Task: estimate the r2SCAN+rVV10 result for PdCo3Se8 (No. 12).
Answer: ⟨ε2^inter⟩ (800–2500 nm) 26

Q: What does DFT-r2SCAN give for Ga2YLa2 (No. 127)?
A: The width of the photon-energy range with hyperbolic dispersion is 0.00 eV and the ⟨ε2^inter⟩ (800–2500 nm) is 36.

Task: estimate the r2SCAN+rVV10 result for C16H10N2OS (No. 2).
Answer: main component Vzz of the EFG tensor at O 20.1 ×10²¹ V/m², asymmetry parameter of the electric field gradient at O 0.66, size of the O NMR quadrupolar coupling CQ 12.4 MHz, frequency of the uppermost O NQR line 3.48 MHz, main component Vzz of the EFG tensor at S -19.5 ×10²¹ V/m² and asymmetry parameter of the electric field gradient at S 0.91

Task: estimate the DFT-PBEsol result for Al2Bi2BaO7 (No. 155) (remark: doubtful).
Answer: directionally averaged hole effective mass (harmonic mean) 1.634 m0